Calculations on amorphous Hf55Al40Zr5 oxide with r2SCAN+rVV10 (remark: a learned potential made the glass) yield a density of 7.182 g/cm³, a Young's modulus of 146.480 GPa, a mean coordination of the cations of 5.697, a mean bond length of 2.014 Å and a formation energy of -3.522 eV/atom. Calculations on MgRh3In2 in P4/mmm, No. 123 with DFT (PBEsol) yield a density of states within about 0.4 eV of the Fermi level of 0.289 states/eV per atom. With PET-OMat-S (machine-learned potential), we obtain for CaCo3CuB in P6/mmm, No. 191 ((0001)-plane biaxial strain: +0.75%) an energy relative to the unstrained cell of 0.758 meV/atom and a mean in-plane stress, positive in tension of 1.259 GPa. Calculations on hexagonal diamond elemental tin in P63/mmc, No. 194 ((0001)-plane biaxial strain: -0.5%) with vdW-DF2 yield a lowest optical phonon at the zone centre (negative if imaginary) of 27.05 cm⁻¹. Calculations on Y5ScIr6 in Cmmm, No. 65 with DFT (r2SCAN) yield an absorption of a small sphere in water (400 to 700 nm) of 25 μm²/μm³ and an absorption of a small sphere in water (700 to 1350 nm) of 4.3 μm²/μm³. With hybrid DFT (HSE06), we obtain for perovskite gadolinium orthogallate a calculated band gap of 5.72 eV. Calculations on Sc2CuAl3 in P63/mmc, No. 194 with DFT (r2SCAN) yield a quadrupole coupling size (Cu) of 8.00 MHz, a highest NQR line (Cu) of 4.00 MHz, a field gradient Vzz (Al) of 0.94 ×10²¹ V/m², a field gradient's asymmetry (Al) of 0.39, a quadrupole coupling size (Al) of 3.33 MHz and a highest NQR line (Al) of 0.971 MHz. With r2SCAN+rVV10, we obtain for InGa3P4 in P-4m2, No. 115 a hole mass (harmonic mean over directions) of 0.227 m_e. Calculations on FePt4CuGa2 in P4/mmm, No. 123 with r2SCAN with spin–orbit coupling yield an orbital moments (spins along c, Pt) of 0.020 μB. Calculations on CrFeCoGe in Imm2, No. 44 with DFT (r2SCAN) yield a plasma frequency of 2.55 eV, a rms Fermi velocity of 2.75 ×10⁵ m/s, a resistivity times mean free path of 22.2 ×10⁻¹⁶ Ω m², a lowest plasma frequency of 2.01 eV, a highest plasma frequency of 2.81 eV and a resistivity times mean free path along best axis of 18.6 ×10⁻¹⁶ Ω m². With r2SCAN+rVV10, we obtain for GaP(111)A/GaAs(111)B, coincidence cell 4 a work of separation of 2.66 J/m², a shortest distance across of 2.39 Å and an interface dipole of -0.343 eV. Calculations on V3InSb5 in P6/mmm, No. 191 with r2SCAN+rVV10 yield a permittivity at 633 nm (ε1) of 3.3 and a permittivity at 633 nm (ε2) of 19. With DFT (r2SCAN), we obtain for the 193Ir Mössbauer resonance in Mn2RuIr in P4/mmm, No. 123 an isomer shift against Ir metal (Ir) of 1.21 mm/s. Calculations on Zr3AlN in Cmcm, No. 63 (+3% axial strain along [001] at fixed cross-section) with HSEsol yield a calculated band gap of 0.00 eV. With DFT (r2SCAN), we obtain for KMgAlF6 in Imma an electron mass (along a) of 0.58 m_e, an electron mass (along c) of 0.59 m_e and an electron mass (along b) of 0.59 m_e. With PBEsol+DMFT, we obtain for CuNi in P-6m2, No. 187 (3/3 superlattice) a calculated band gap of 0.00 eV.